Simulation summary

PET-OMat-S (machine-learned potential) run on SrCuInSeS2 (space group Cmc21) finished: cell volume (Z = 4) = 531.2 Å³
r2SCAN meta-GGA run on ZnCu2Al2S6 (space group P1) finished: conventional cell volume (11 atoms) = 216.7 Å³